DFT results

| Formula | Space group | Functional | Remark | Total magnetic moment per formula unit [μB] |
|---|---|---|---|---|
| Na2Rh2F13 | P1 | r²SCAN | - | 0.78 |
| Cu₂CdSiTeSe₃ | Cm | r²SCAN | - | 0.00 |
| titanium(II) bromide | Fm3̄m | HSE | another spin order may be lower | 2.00 |
| Cs₃H₂I | P3̄m1 | r2SCAN+rVV10 | - | 0.00 |
| Ga4P3HS | Pmn21 | r2SCAN+D4 | - | 0.00 |
| Hf4Fe3Rh | P4/mmm | r²SCAN | another spin order may be lower | 1.10 |
| Na₂LiGaH₆ | Fm3̄m | GGA-PBEsol | - | 0.00 |
| MnGeO₄ | Cmmm | revPBE | not the ground state | 3.0 |
| FeNiPt₆ | I4/mmm | rSCAN | another spin order may be lower | 6.53 |
| Na₂HoScO₄ | R3̄m | optB86b-vdW | 4f moments left out | 0.00 |
| VFe₄Sn | F4̄3m | r²SCAN | - | 8.63 |
| ScAgGa | P6₃/mmc | r2SCAN+rVV10 | the magnetic order is undecided | 0.16 |
| TiSb₂O₆ | R3 | r2SCAN+rVV10 | - | 0.00 |
| Ba₄Cu₂S₃ | P3̄m1 | GGA-PBE | - | 0.00 |
| Ag₂MnO₃ | R3̄m | r2SCAN+U | - | 2.98 |
| HoPt₂Si₂ | I4/mmm | r²SCAN | 4f moments left out | 0.00 |